First-principles data

With r2SCAN meta-GGA, we obtain for intermetallic Ru<sub>3</sub>Rh in P6<sub>3</sub>/mmc a unit cell volume (8 atoms) of 108.2 Å³.
With GGA-PBE, we obtain for intermetallic HfHgGa in P-6m2 a volume of the unit cell of 58.49 Å³, a number of formula units Z of 1 and a volume per atom of 19.50 Å³.
Calculations on beta-Ge<sub>3</sub>N<sub>4</sub> in P6<sub>3</sub>/m with GGA-PBEsol yield a unit cell volume of 173.4 Å³ and a number of formula units Z of 2.
Calculations on CaF<sub>2</sub> (calcium fluoride) in P4<sub>2</sub>/mnm with GGA-PBEsol yield a unit cell volume of 94.04 Å³ and a number of atoms in the cell of 6.
Calculations on Zn<sub>2</sub>SbBr in I-42d with r2SCAN meta-GGA yield a volume of the unit cell (16 atoms) of 454.8 Å³ and a volume per atom of 28.43 Å³.
With r²SCANh, we obtain for FrCsAg<sub>2</sub>Te<sub>2</sub> (francium cesium silver telluride) in P-3m1 a volume of the conventional unit cell of 230.1 Å³ and a number of formula units Z of 1.
Calculations on HfTiZr<sub>2</sub>S<sub>8</sub> (hafnium titanium zirconium sulfide) in C222 with PET-MAD-S 1.6 (machine-learned potential) yield a volume of the conventional unit cell of 549.3 Å³ and a number of formula units Z of 2.
With r²SCAN+D4, we obtain for CuCl<sub>2</sub> (copper chloride) in P2<sub>1</sub>/c a unit cell volume (Z = 2) of 117.4 Å³ and a volume per atom of 19.56 Å³.
With r2SCAN meta-GGA, we obtain for YAl<sub>3</sub>Ge<sub>3</sub> (yttrium aluminum germanide) in R-3 a volume of the conventional unit cell (hexagonal axes, Z = 6) of 919.4 Å³ and a volume per atom of 21.89 Å³.
With rev-vdW-DF2, we obtain for CdTeMoO6 in P-421m a volume of the conventional unit cell of 254.5 Å³ and a number of formula units Z of 2.
With GGA-PBEsol, we obtain for intermetallic AgCu<sub>3</sub> in R-3m a unit cell volume (hexagonal axes, 24 atoms) of 308.1 Å³.
Calculations on PbY<sub>2</sub>O<sub>2</sub> (lead yttrium oxide) in I4/mmm with r2SCAN meta-GGA yield a unit-cell volume of 206.4 Å³ and a number of formula units Z of 2.
Calculations on RbUMoO<sub>6</sub> (rubidium uranium molybdenum oxide) in Imma with r²SCAN+U yield a unit cell volume (Z = 4) of 612.7 Å³.
Calculations on intermetallic TaRu<sub>5</sub> in P4/mmm with rMS-RPBEl yield a unit cell volume of 85.52 Å³ and a number of formula units Z of 1.
Calculations on Cs2Rb6Te3Se in Fmm2 with SevenNet-0 (machine-learned potential) yield a volume of the conventional unit cell (48 atoms) of 2533 Å³.
With r²SCAN+U, we obtain for Fe2MoO6 in Pbcn a conventional cell volume (Z = 4) of 453.6 Å³.
Calculations on BaSrZr<sub>2</sub>O<sub>6</sub> (barium strontium zirconium oxide) in Cmmm with r2SCAN meta-GGA yield a cell volume of 289.4 Å³ and a number of formula units Z of 2.
With r2SCAN meta-GGA, we obtain for Rh3Te8 in R-3 a volume of the unit cell (hexagonal axes) of 826.0 Å³ and a number of atoms in the cell of 33.
With PET-MAD-S 1.6 (machine-learned potential), we obtain for PbFBr in P4/nmm a unit-cell volume of 135.0 Å³ and a number of atoms in the cell of 6.
Calculations on InAlTe3 in Cc with GGA-PBEsol yield a unit cell volume (Z = 4) of 662.6 Å³.
Calculations on intermetallic Ni<sub>3</sub>Cu<sub>4</sub>Zn in C2/m with r2SCAN meta-GGA yield a volume of the conventional unit cell of 178.9 Å³ and a number of formula units Z of 2.
With GGA-PBE, we obtain for Ba3Ni4Sb6 in C2/m a unit cell volume (Z = 2) of 697.1 Å³ and a volume per atom of 26.81 Å³.
Calculations on Ba<sub>3</sub>Lu<sub>2</sub>O<sub>6</sub> (barium lutetium oxide) in I4/mmm with GGA-PBEsol yield a unit-cell volume (Z = 2) of 386.4 Å³.
With SOGGA, we obtain for intermetallic Mg<sub>3</sub>Hf<sub>3</sub>NiPd<sub>5</sub> in Cmm2 a unit cell volume (24 atoms) of 399.0 Å³.
Calculations on orthorhombic Zn<sub>2</sub>BaAs<sub>2</sub> with r²SCAN+rVV10 yield a unit cell volume (20 atoms) of 455.8 Å³.
With r2SCAN meta-GGA, we obtain for Cd<sub>3</sub>Li<sub>2</sub>SiAs<sub>4</sub> in I-42m a unit-cell volume of 438.8 Å³, a number of atoms in the cell of 20 and a volume per atom of 21.94 Å³.
Calculations on Rb<sub>2</sub>Li<sub>3</sub>InS<sub>4</sub> (rubidium lithium indium sulfide) in P4<sub>2</sub>22 with GGA-PBEsol yield a unit-cell volume of 1822 Å³ and a number of formula units Z of 8.
With TPSS, we obtain for gamma-Rh<sub>2</sub>SrAs<sub>2</sub> a unit cell volume of 198.9 Å³, a number of atoms in the cell of 10 and a volume per atom of 19.89 Å³.
With r2SCAN meta-GGA, we obtain for CrZrVTe<sub>4</sub> (chromium zirconium vanadium telluride) in Cm a cell volume V (Z = 2) of 371.6 Å³.
With PET-MAD-S 1.6 (machine-learned potential), we obtain for Al2In2GaAs2Sb3 in Pm a unit cell volume of 574.9 Å³ and a number of formula units Z of 2.
Calculations on Gd<sub>3</sub>O<sub>4</sub>Br in P4/mmm with r2SCAN meta-GGA yield a unit cell volume (8 atoms) of 142.0 Å³ and a volume per atom of 17.75 Å³.
With r2SCAN meta-GGA, we obtain for SmDyEr<sub>2</sub>N<sub>4</sub> (samarium dysprosium erbium nitride) in P2/m a unit cell volume of 117.4 Å³ and a number of formula units Z of 1.